Calculated properties

| formula | space group | case | theory | atomic volume [A^3/atom] |
|---|---|---|---|---|
| H6KRuY | F-43m, #216 | - | r2SCAN | 11 |
| Ti4CuC3 | P63/mmc | - | r2SCAN | 12 |
| ordered Si0.5Ge0.5 | R-3m, #166 | +1.5% biaxial strain in the (0001) plane | WC | 22 |
| As3AtCd2 | C2/c, #15 | - | r2SCAN+rVV10 | 27 |
| LaYRuPd | F-43m | - | SCAN | 22 |
| FeMoO6Ti | P42nm, #102 | - | r2SCAN+U | 11 |
| O4SnSr2 | P42/ncm, #138 | - | r2SCAN | 15 |
| Hf2Rh2SnTe | P-4m2 | - | r2SCAN | 21 |
| Fe4P2Th | Pnnm, #58 | - | r2SCAN | 14 |
| AlB4Mo3 | Pmmm, #47 | - | r2SCAN | 10 |
| AlF5Rb2 | P4/mmm, #123 | - | r2SCAN | 18 |
| CoSc3 | Cmcm, #63 | - | r2SCAN | 21 |
| NbScSn | P4/nmm, #129 | - | r2SCAN | 22 |
| Cl6CrCsY | C2, #5 | - | r2SCAN+U+rVV10 | 33 |
| ScPt2In | P4/mmm | - | LDA | 17 |
| Hg4Mg3Se7 | R3m, #160 | R3m order with 29% unlike pairs | HSE06 | 28 |
| Mo2Ta3 | I4/mmm, #139 | - | r2SCAN | 17 |
| CGeSi2 | P-4m2, #115 | -0.5% uniaxial strain along [100] | GFN1-xTB (tight binding) | 16 |
| MoV11 | Immm, #71 | - | r2SCAN | 14 |
| O8SnTaTi2 | Cmmm, #65 | - | r2SCAN+U | 11 |
| AgKO2 | Pmmm, #47 | -1% biaxial strain in the (001) plane | HSE06 | 16 |
| Cd2SeO | Cm | - | PBEsol | 21 |
| CoO12S3Ti | Cc, #9 | - | r2SCAN+U | 14 |
| As2LaRh | R-3m, #166 | - | r2SCAN | 21 |